[DFT-PBEsol] cubic MgCu4Bi (space group F-43m), manganese dopant on a copper site (MnCu), 1/16 substitution: spin polarisation near the Fermi level = -9.45 %, net spin moment of the cell = 3.742 μB, largest spin moment on one atom = 3.504 μB
[DFT-PBEsol] Ag2Cu2O3 (space group I41/amd), at 6 GPa: spin polarisation near the Fermi level = 5.89 %
[r²SCAN+rVV10] Co2Ga2Se5 (space group P-3m1), at 4.5 GPa: spin polarisation near the Fermi level = 99.64 %, largest spin moment on one atom = 1.134 μB